SbTeCl [P63mc] was studied in r2SCAN+rVV10 shifted to the HSE06 gap, where its calculated excess of the optical onset over the energy gap equals 0.50 eV, its direct optical absorption onset E_onset at 10 μm⁻¹ equals 2.40 eV, its 589 nm absorption coefficient due to k-conserving transitions equals 1.8 per μm and its η_max of an ideal 0.5 μm thick solar cell (direct transitions only) equals 21.5 %.